Within r2SCAN+rVV10, Sn2As2Te5 (P-3m1, No. 164) is found to have a formation energy of -0.10 eV per atom.